Simulation summary

r2SCAN+rVV10 predicts that Br1 C1 Ta1 [P3m1, trigonal] has a cell volume of 56.52 Å³, a number of formula units Z of 1 and a volume per atom of 18.84 Å³.
GGA-PBEsol predicts that Ag10 Au2 Bi1 In3 [Pmmm, orthorhombic] has a cell volume (Z = 1) of 291.9 Å³.